Computed values

## TlTmSe2 (R-3m)
r2SCAN+rVV10 shifted to the HSE06 gap results
no(589 nm): 2.96
n (E ∥ c, λ = 589 nm): 3.12

## NaAlCrF6 (Imma)
r2SCAN + SOC results
spin magnetization: 0.41 T

## Nd3Lu (Pm-3m)
r2SCAN results
modulus of rigidity: 20 GPa
tensile modulus: 50 GPa

## monoclinic CoAs2
r2SCAN results
remark: By 300 K the gap moves by over half of itself, which is too much for a theory of second order
hole Fröhlich polaron binding energy: 5 meV
Fröhlich binding energy for electrons: 7 meV